formula	symmetry	system	functional	remark	result
KTbS2 (0001) covered by cubic ZrO2 (111)	-	-	r²SCAN+rVV10 with HSE06 band edges	4f levels left out	band offset VBM(ZrO2) − VBM(KTbS2) -4.41 eV; band offset CBM(ZrO2) − CBM(KTbS2) -2.56 eV
Sc3Zr3FeSb2	#189	-	r2SCAN meta-GGA	-	DOS at the Fermi level (SOC included) 0.51 per eV per atom
CsRhTe2	#166	-	r2SCAN meta-GGA	-	electron band mass 0.23 m_0
orthorhombic Sr2Ge	Pnma	-	r²SCAN + SOC	The undoped crystal's own electrons and holes change the coefficient by 10 μV/K or more up to 10¹⁸ per cm³ at 600 K and up to 10¹⁹ at 900 K, and the second set's often at heavier doping and lower temperature too. Those values, of which some even have their sign reversed, hang on the gap, and on giving electrons and holes the same relaxation time. r2SCAN usually makes a gap too narrow	undoped a-axis Seebeck coefficient at 600 K -15 μV/K; undoped a-axis Seebeck coefficient at 900 K -126 μV/K; intrinsic Sbb(600 K) -359 μV/K; intrinsic Sbb(900 K) -292 μV/K; Sc (undoped, 600 K) -464 μV/K; Sc (undoped, 900 K) -354 μV/K
Ag7P	Fm-3m	-	LDA (VWN)	doubtful	density of states within about 0.2 eV of the Fermi energy 0.295 states/eV per atom
PdAuNiSn2	#156	-	r2SCAN meta-GGA	-	wavenumber of the lowest-lying optical phonon at the Brillouin zone centre (negative if imaginary) 57.22 cm-1
Y3Sc3RuBi2	#189	-	r²SCAN+rVV10	-	DOS at the Fermi level (SOC included) 0.79 per eV per atom
NaGaBiSb3	Pnma	temperature: 600, bands: hse06, carriers: electrons, doping: 19	strained cells' levels (r²SCAN, without spin-orbit coupling)	-	deformation potential constant E1 for electrons 3.2 eV
Y6MgNi2	#71	-	r2SCAN meta-GGA	-	formation energy per atom -0.2 eV per atom
RuSi	Cmcm	-	r2SCAN meta-GGA	-	magnetic moment 0.0 μ_B/atom
BaCaV2O7	Pnma	at 300 K	r2SCAN meta-GGA	-	third- to second-order force ratio F3/F2 in percent at classical thermal displacements 15; percent 4-phonon contribution to τ⁻¹ of heat-carrying phonons 25; percentage contribution of tunneling to thermal conductivity 51
MnCu4In	P63mc	(20-21) surface	r2SCAN meta-GGA	-	surface energy 1.5 J/m²
Ba3MgTa2O9	P-3m1	(10-12) surface	r2SCAN meta-GGA	-	surface ionization potential 5.7 eV
Bi2AuPuO8	#2	-	r2SCAN meta-GGA	-	electron band mass 1.80 m_0
BiGaAlSe4	#126	for T = 600 K	r²SCAN+rVV10	-	κ_lat (a axis) 1.2 W/m-K; lattice thermal conductivity along the b axis 1.2 W/m-K; phonon thermal conductivity parallel to c 2.3 W/m-K
AgZn5Ga2	#139	-	r2SCAN meta-GGA	-	calculated energy band gap 0.0 eV
NbPt2 on 6H-SiC(0001)	-	-	r2SCAN meta-GGA	-	interface energy 1.45 J/m²
C18H16BrFO2	P1	-	r²SCAN+rVV10 shifted to the HSE06 gap	-	absorption threshold for vertical transitions at α = 1 μm⁻¹ 4.92 eV; calculated offset of the absorption onset above the band gap 0.06 eV; absorption threshold for vertical transitions at α = 10 μm⁻¹ 4.97 eV; α_dir(589 nm) 0.00 per μm; ideal solar cell efficiency for a 0.5 μm thick absorber with direct absorption only 0.0 %
amorphous HfSiO4	-	interstitial H, mean over sites	HSE06 hybrid DFT	this method failed its lab check; a learned potential made the glass; the carrier often lies away from the defect	E(1+/0) - E_VBM 5.16 eV; E_CBM - E(1+/0) 0.78 eV; E(0/1-) - E_VBM 2.87 eV; E_CBM - E(0/1-) 3.07 eV
BaMgTe2	R-3m	-	r²SCAN+rVV10	-	mean atomic volume 34 Å^3/atom
Cd (0001) contact on PbTi3O7 (001)	-	-	r²SCAN+rVV10 with HSE06 band edges	this method failed a lab check: a barrier's change between two metals on one substrate	electron injection barrier 0.650 eV; hole injection barrier 2.64 eV
monolayer MoS2 stacked on monolayer GaSe	-	-	HSE06 with r²SCAN's spin-orbit shift	-	calculated bandgap of GaSe 2.983 eV; calculated bandgap of MoS2 2.074 eV
Ba2In2O5	#12	for T = 300 K	r2SCAN meta-GGA	-	κ_lat (a axis) 2.9 W/m-K; lattice thermal conductivity along the b axis 3.6 W/m-K; phonon thermal conductivity parallel to c 2.8 W/m-K
Ca2VO3	#164	for T = 300 K	r²SCAN+U	-	median mean free path Λ of thermal energy carriers 34 nm; median speed of heat-carrying phonons 4.1 km/s; median relaxation time of heat-carrying phonons 7.6 ps